At the vdW-DF-cx level, intermetallic Ca2La4Co3Ni (space group Cm) shows a computed band gap Eg of 0.00 eV.

At the PBEsol level, B1 TaC (biaxially strained by +1.6% in the (001) plane) shows a computed band gap Eg of 0.00 eV.